{"compound": "hexagonal WSe2(0001) on a monoclinic Al2O3(100) substrate", "method": "r²SCAN+rVV10 with HSE06 band edges", "valence offset (film less substrate) [eV]": 2.75, "conduction offset (film less substrate) [eV]": -2.47}
{"compound": "trigonal ZrS2(0001) on a tetragonal SnO2(110) substrate, fit 2", "method": "r²SCAN+rVV10 with HSE06 band edges", "valence offset (film less substrate) [eV]": 1.87, "conduction offset (film less substrate) [eV]": 0.685}
{"compound": "β-SiB3(010) on a tetragonal GeO2(110) substrate", "method": "r²SCAN+rVV10 with HSE06 band edges", "valence offset (film less substrate) [eV]": 1.59, "conduction offset (film less substrate) [eV]": 0.0288}
{"compound": "trigonal AgScSe2(0001) on a trigonal Pd3P2S8(0001) substrate", "method": "r²SCAN+rVV10 with HSE06 band edges", "valence offset (film less substrate) [eV]": 2.12, "conduction offset (film less substrate) [eV]": 0.94}